According to r2SCAN+U, LaCuO3 (R-3c) has a unit cell volume (hexagonal axes, Z = 6) of 346.2 Å³.